r²SCAN run on Mg₂InPN₄ (#31) finished: cell volume (Z = 2) = 190.5 Å³
r2SCAN+rVV10 run on C₁₀H₉Mo₂N₃O₈ (#2) finished: cell volume (64 atoms) = 670.7 Å³, volume per atom = 10.48 Å³
PBEsol run on Sn8S3Se4Te (P4/mmm) finished: cell volume = 415.0 Å³, number of formula units Z = 1
PET-MAD-S 1.6 (machine-learned potential) run on Mg₂ZnS₂Se (#36) finished: cell volume (Z = 4) = 546.3 Å³, volume per atom = 22.76 Å³
r²SCAN run on Ca2BiO2(PO4) (Cmc21) finished: cell volume (Z = 4) = 563.2 Å³
r²SCAN run on RbK3In4Sb4H4 (R3m) finished: cell volume (hexagonal axes) = 1425 Å³, number of formula units Z = 3
HSE12 run on C15 TiCo₂ finished: cell volume = 280.1 Å³, number of formula units Z = 8
SevenNet-0 (machine-learned potential) run on Al₂AsP (#156) finished: cell volume = 88.61 Å³, number of formula units Z = 1
r²SCAN run on intermetallic Zr₂Fe (#12) finished: cell volume (Z = 4) = 230.5 Å³
PET-MAD-S 1.6 (machine-learned potential) run on Mg₂Y₂Cu₂As₃P (#8) finished: cell volume = 404.1 Å³, number of formula units Z = 2
r²SCAN run on Sc8LiMg3 (Cm) finished: cell volume = 567.5 Å³, number of formula units Z = 2
PBEsol run on Hf₂BSe MAX phase finished: cell volume = 131.5 Å³, number of atoms in the cell = 8
r2SCAN+rVV10 run on Na₈OI₃Br₃ (#166) finished: cell volume (hexagonal axes) = 1314 Å³, number of atoms in the cell = 45
r2SCAN+U run on V2SiO5 (Fddd) finished: cell volume = 718.1 Å³, number of atoms in the cell = 64
PET-OMat-S (machine-learned potential) run on intermetallic Ag₂Sn₃ (#164) (remark: doubtful: it relaxed to a cell whose proportions differ from the given one's by over 8%) finished: cell volume (Z = 1) = 125.3 Å³, volume per atom = 25.06 Å³
PBEsol run on SrSn3Ti4O12 (Amm2) finished: cell volume (Z = 2) = 519.0 Å³
r2SCAN+rVV10 run on arsenic anhydride (As₂O₅) (#15) finished: cell volume (28 atoms) = 301.6 Å³
r²SCAN run on titanium telluride Ti₂Te (#139) finished: cell volume = 109.4 Å³, number of atoms in the cell = 6
GFN1-xTB (tight binding) run on Cu₄ICl₃ (#215) finished: cell volume = 183.2 Å³, number of formula units Z = 1
r2SCAN+rVV10 run on K5InSe4 (Pbca) finished: cell volume = 2762 Å³, number of atoms in the cell = 80
PBEsol run on Mo2Co2Ni (I4/mmm) finished: cell volume (Z = 2) = 123.3 Å³
r²SCAN run on barium strontium gold antimonide BaSrAuSb (#216) finished: cell volume = 529.0 Å³, number of atoms in the cell = 16
MACE-MPA-0 (machine-learned potential) run on C15 LaNi2 (Fd-3m) finished: cell volume = 397.5 Å³, number of atoms in the cell = 24
r²SCAN run on ZrHgGeTe (#129) finished: cell volume (8 atoms) = 203.7 Å³
rSCAN run on hafnium vanadium silicide HfV₃Si₈ (#38) finished: cell volume = 331.2 Å³, number of atoms in the cell = 24
PBEsol run on Nb5Mo (P4/mmm) finished: cell volume = 102.5 Å³, number of atoms in the cell = 6
PET-OMat-S (machine-learned potential) run on CuHg2AlSe4 (I-42m) finished: cell volume (16 atoms) = 419.0 Å³, volume per atom = 26.19 Å³
PET-MAD-S 1.6 (machine-learned potential) run on B2 sodium fluoride finished: cell volume (Z = 1) = 21.80 Å³, volume per atom = 10.90 Å³
MACE-MPA-0 (machine-learned potential) run on calcium cobalt germanide CaCo₂Ge₂ (#139) finished: cell volume (10 atoms) = 163.5 Å³, volume per atom = 16.35 Å³
PET-MAD-S 1.6 (machine-learned potential) run on SnSiGe₂ (#122) finished: cell volume = 395.7 Å³, number of formula units Z = 4
r²SCAN run on intermetallic Pd₃Au₄Zn (#12) finished: cell volume (Z = 2) = 256.6 Å³
r²SCAN run on bismuth titanium fluoride Bi₈TiF₆ (#59) finished: cell volume = 818.1 Å³, number of atoms in the cell = 30